[HISS+SOC] baryte-type MnCsO4, (001) surface plane, 11.9 Å film: surface EA = 4.8 eV
[r2SCAN] Sn4IrRhLa2 (Amm2, No. 38): electric field gradient V_zz at Rh = -1.51 ×10²¹ V/m², EFG asymmetry parameter η at the Rh site = 0.31
[HSE06 + spin-orbit coupling] BiAg2LaO2Se2 (P4mm, No. 99): S (undoped, τ ∝ 1/DOS, 600 K) = -750 uV/K, S (undoped, τ ∝ 1/DOS, 900 K) = -489 uV/K
[r2SCAN+rVV10] C5H4ClNO2 (P21/c, No. 14): abs(C_Q) for Cl = 71.5 MHz, highest Cl NQR frequency = 35.9 MHz
[r2SCAN] AuCoTi3 (Cmcm, No. 63): EFG asymmetry parameter η at the Co site = 0.28
[HSE06] Au4Ge (Cmmm, No. 65): calculated bandgap = 0.0 eV
[r2SCAN] RbMnC3N3 (P21/c, No. 14): rubidium 4p occupation number per atom = 6.0, occupied Rb 4p band centre relative to the VBM = -11.04 eV, manganese 3d occupation number per atom = 5.5, occupied Mn 3d band centre relative to the VBM = -2.34 eV, carbon 2p occupation number per atom = 2.5, occupied C 2p band centre relative to the VBM = -4.77 eV
[TASK] MoTi2Ge6 (C222, No. 21): calculated bandgap = 0.0 eV
[r2SCAN] Ag2YTmSe4 (Cmm2, No. 35): shortest Ag–Se bond length = 2.70 Å, shortest Tm–Se bond length = 2.82 Å, shortest Y–Se bond length = 2.86 Å
[r2SCAN+rVV10 shifted to the HSE06 gap] BaK3I4 (P63/mmc, No. 194): static index of refraction (electronic only) = 2.10, ε_inf = 4.42, n(589 nm) = 1.33, optical birefringence (λ → ∞) = 0.173, refractive-index anisotropy at 589 nm = 0.474, direct absorption edge (α = 1 μm⁻¹) = 1.28 eV
[r2SCAN+rVV10 with HSE06 band edges] orthorhombic perovskite potassium niobate (010) on rhombohedral barium titanate (11-20): barrier height for holes going from KNbO3 to BaTiO3 = -0.151 eV, barrier height for electrons going from BaTiO3 to KNbO3 = -0.527 eV
[r2SCAN] GdCd4O10B3 (Cm, No. 8): gadolinium 5d occupation number per atom = 1.2, occupied Gd 5d band centre relative to the VBM = -2.97 eV, gadolinium 4f occupation number per atom = 7.1, occupied Gd 4f band centre relative to the VBM = -2.48 eV, cadmium 4d occupation number per atom = 9.9, occupied Cd 4d band centre relative to the VBM = -6.43 eV
[r2SCAN] PtMn3Ti4 (Im-3m, No. 229): volume per atom = 15 A^3/atom
[r2SCAN with HSE06 band edges] Cu2SiS3 (Cmc21, No. 36), point defect Mg_Cu, in the growth that favours it most: defect formation energy at the valence band maximum (q = +1) = 0.00 eV
[r2SCAN] Pt4Pd5Mg4 (I4/m, No. 87): bare intraband plasma frequency ħω_p = 3.48 eV, smallest eigenvalue of the unscreened plasma frequency tensor = 3.35 eV, −Re(ε)/Im(ε) at a wavelength of 633 nm = 0.42, solar absorptance of an opaque sample = 35 %, VLT (10 nm film) = 23 %, spectral extent of optical hyperbolicity = 0.00 eV
[r2SCAN+U] CsCr(CO3)2 (R-3): shortest C–O bond length = 1.28 Å, shortest Cr–O bond length = 1.99 Å, shortest Cs–O bond length = 3.03 Å